At the RPBE level, the (001) facet of ThCr2Si2-type TbIr2Si2 shows a barrier to splitting adsorbed N2 in RPBE of 0.56 eV, an adsorption energy of whole N2 in RPBE of -0.32 eV and an energy of N2's fragments side by side in RPBE of -2.20 eV.

According to r2SCAN, rock-salt zirconium nitride (Fm-3m) (-3% equibiaxial strain in (001), other strain components zero) has a resistivity at 300 K of 11.5 μΩ cm. As measured, unstrained ZrN (fcc, Fm-3m) has a resistivity of 21 μΩ cm.

According to r²SCAN+rVV10, from the optical spectrum, Ti6Si2B (P-62m) has a plasma energy of the free electrons of 3.00 eV.

At the r2SCAN level, Nb4C3H (Pm-3m) shows a density of 7.70 g/cm³, an energy above competing phases of 91 meV/atom, a cohesive energy of 6.90 eV/atom and a states at Fermi level of 0.32 per eV per atom.

At the r²SCAN+rVV10 with independent particles and HSE06's gap, at long wavelengths level, SbAs3S6 (Pc) (gap: HSE06, wavelength: 589, thickness: 500) shows a long-wave refractive index by independent particles of 2.62 and a long-wave birefringence by independent particles of 0.258.

According to r²SCAN+rVV10, KNbV2O8 (Pnma) has a density of 3.46 g/cm³, an energy above competing phases of -3 meV/atom and a cohesive energy of 6.04 eV/atom.

At the r²SCAN+rVV10 level, MoO3 (P31m) shows a density of 3.93 g/cm³, an energy above competing phases of 28 meV/atom and a cohesive energy of 5.70 eV/atom. As measured, MoO3 (Pnma) has a density of 4.69 g/cm³ (298 K). As measured, MoO3 (rhombic, Pnma) has a cohesive energy of 5.5367 eV per atom (0 K).

At the r2SCAN level, Na2Ni3S4 (Fmmm) (remark: without LO-TO splitting) shows a highest zone-center phonon frequency of 387 cm⁻¹.

At the PET-OMAD-S (machine-learned potential) level, Pb3CdTe4 (R-3m) shows a volume of 31.7 Å³ per atom.

At the r²SCAN+rVV10 level, Cs6PtS2 (P-62m) shows a formation energy of -0.88 eV per atom.

At the PBEsol with the coupling to phonons level, HfCdBi (P4/nmm) shows a Sommerfeld coefficient γ of 3.61 mJ/(mol K²).

According to r2SCAN, RbAlTiO4 (Pna2_1) has a density of 3.12 g/cm³, an energy above competing phases of 0 meV/atom and a cohesive energy of 5.97 eV/atom.

At the r2SCAN level, YBC (Cmcm) shows a volume of 13.0 Å³ per atom.

At the r2SCAN level, LaHg3 (P63/mmc) shows a net magnetic moment of 0.00 μB per atom.

At the r2SCAN level, ZrNb3C4 (Pmmm) shows a density of states within about 0.2 eV of the Fermi level of 0.344 states/eV per atom.

At the HSE06 level, Ba2HgAs2 (Ibam) shows a calculated least direct gap of 1.06 eV.